{"compound": "Sr2BiI", "space_group": "R-3m", "system": "P2/m order with 50% unlike pairs", "method": "HSE", "remark": "doubtful: it includes the strain energy of another functional's geometry", "relative energy vs. R3̄m ordering [meV/atom]": -0.003}
{"compound": "SrBePF", "space_group": "P4/nmm", "method": "r²SCAN", "nearest-neighbour Be–P distance [Å]": 2.27, "nearest-neighbour Sr–F distance [Å]": 2.44}
{"compound": "TlPa(BO3)2", "space_group": "C2/c", "method": "r2SCAN shifted to the HSE06 gap", "static refractive index n(0)": 1.86, "optical dielectric constant": 3.47, "refractive index at 589 nm": 1.90, "long-wavelength Δn": 0.088, "refractive-index anisotropy at 589 nm": 0.094, "V-number": 34}
{"compound": "La2NiOsO6", "space_group": "R-3", "method": "HSE", "max abs(m) in Ni atomic spheres [μ_B]": 1.69, "max abs(m) in Os atomic spheres [μ_B]": 1.00}
{"compound": "melt-quenched amorphous (B₂O₃)₀.₃₆₁(MgO)₀.₆₃₉", "method": "r2SCAN+rVV10", "remark": "a learned potential made the glass", "electronic contribution to the dielectric constant": 2.52, "ε(0)": 7.48}
{"compound": "Al contact on diamond(111)", "method": "r²SCAN", "γ_int [J/m^2]": 2.75}
{"compound": "InPbSb₂", "space_group": "R3̄m", "method": "PET-OMat-S (machine-learned potential)", "min. optical phonon freq. at Γ (imag. as negative) [1/cm]": 61.27}
{"compound": "Nb₃Si₂", "space_group": "P4/mbm", "system": "dilute limit of Au doping", "method": "r²SCAN", "remark": "it replaces Nb; with a chemical potential of -1.0 eV for the replaced atom", "heat of solution ΔH_sol from the pure element [eV]": -0.04}
{"compound": "SrIr₄B₄", "space_group": "P4₂/n", "method": "r²SCAN", "NN B–B separation [Å]": 1.88, "nearest-neighbour Ir–B distance [Å]": 2.11, "nearest-neighbour Sr–B distance [Å]": 2.92}
{"compound": "SrNiSi₃", "space_group": "I4mm", "method": "r²SCAN", "square root of the per-axis mean-square displacement (MSD) of Sr at 298 K [Å]": 0.077, "square root of the per-axis mean-square displacement (MSD) of Ni at 298 K [Å]": 0.071, "square root of the per-axis mean-square displacement (MSD) of Si at 298 K [Å]": 0.083}
{"compound": "Cs₂AgCuBr₄Cl₂", "space_group": "I4/mmm", "method": "r2SCAN+U+rVV10", "density of states at the Fermi level [per eV per atom]": 0.090}
{"compound": "TaW5Cr", "space_group": "Fmm2", "method": "GGA-PBEsol", "remark": "without LO-TO splitting", "highest phonon wavenumber at q = 0 (without LO–TO splitting) [1/cm]": 296}
{"compound": "Na₄CuAuAs₂", "space_group": "C2/m", "method": "r²SCAN", "energy offset between the first and second valence bands [eV]": 0.12}
{"compound": "ZnInGaTe₄", "space_group": "I4̄", "method": "r²SCAN", "ordinary index of refraction n_o (E ⊥ c)": 3.017, "refractive index for light polarized along the c axis": 2.975}
{"compound": "MgZn₄SSe₄", "space_group": "R3m", "system": "at 3 GPa", "method": "r²SCAN", "remark": "without LO-TO splitting", "highest phonon wavenumber at q = 0 (without LO–TO splitting) [1/cm]": 359}
{"compound": "Ti₄GaGe", "space_group": "P4/mmm", "method": "DFT-LDA", "remark": "doubtful: it includes the strain energy of another functional's geometry", "heat of formation [eV atom⁻¹]": -0.5}
{"compound": "Nb3V8Au", "space_group": "P3m1", "method": "r²SCAN", "volume per atom [Å^3/atom]": 15}
{"compound": "Nb2ZnGa5", "space_group": "Cmmm", "method": "HSE", "remark": "without LO-TO splitting", "highest phonon wavenumber at q = 0 (without LO–TO splitting) [1/cm]": 268}
{"compound": "YIn₁₁N₁₂", "space_group": "Pmc2₁", "method": "a fit to the RPA's screening (on r2SCAN's bands)", "reciprocal screening length [Å⁻¹]": 1.29}
{"compound": "Rh₅Pt₂", "space_group": "C2/m", "method": "r²SCAN", "average surface energy γ_avg of the Wulff particle [J/m^2]": 2.19, "area fraction of the dominant facet family in the Wulff shape [%]": 36, "flatness of the Wulff polyhedron": 1, "degree of elongation of the equilibrium particle shape": 1.01, "sphericity of the Wulff shape": 0.92, "formation energy of a 5 nm nanoparticle [eV atom⁻¹]": 0.228}
{"compound": "27R-SiC", "method": "Boltzmann equation in r2SCAN", "r2SCAN BTE coherent share of κ_lat at 300 K [%]": 0.00, "anisotropy factor κ_lat(max)/κ_lat(min) at T = 300 K from the BTE with the r2SCAN meta-GGA": 1.32, "κ_lat along the lowest-conductivity axis (T = 300 K, BTE, r²SCAN) [W/(m K)]": 302.85, "average phonon linewidth-to-frequency ratio at 300 K from the Boltzmann transport equation with r2SCAN [%]": 0.10, "r²SCAN-calculated mean κ_ph at 300 K [W/(m K)]": 366.86, "expt.": "SiC (6H, P63mc): thermal conductivity = 5 W/(cm K) (300 K)"}
{"compound": "BaSr₂CaTe₄", "space_group": "P2/m", "method": "MS-PBEl", "harmonic average of the effective mass of holes over crystal directions [m_0]": 0.403}
{"compound": "cubic GaN(100)/SiC(100) (F4̄3m) interface, lattice match 2", "method": "r2SCAN+rVV10 with HSE06 band edges", "valence-band offset (GaN minus SiC) [eV]": -0.31, "expt.": "the interface of GaN with SiC: valence band offset = 0.48 eV (in size, (0001) face, type II, capacitance-voltage)"}
{"compound": "Ir2S3", "space_group": "Pbcn", "system": "Pm on Ir's site, in the growth that favours it most", "method": "r2SCAN with HSE06 band edges", "formation energy ΔE_f with the Fermi level at the center of the bandgap [eV]": 3.05}